DFT results

Crystal & Functional & Spin moment of Co [μB] \\
\hline
garnet-type Al$_2$Co$_3$Si$_3$O$_{12}$ & r²SCAN+rVV10 & 2.63 \\